Simulation summary

1. Ti2Sc2O7(111) slab (C2/m): band alignment in G0W0 (on r2SCAN's bands) (remark: about 0.9 eV more on a face of like energy) surface G₀W₀ ionisation potential (IP) 8.05 eV, G0W0 electron affinity of the most stable surface 2.07 eV
2. ReBi3SrNa2O13(0001) slab (P-3): band alignment in G0W0 (on r2SCAN's bands) surface G₀W₀ ionisation potential (IP) 9.85 eV, surface electron affinity from one-shot GW 6.78 eV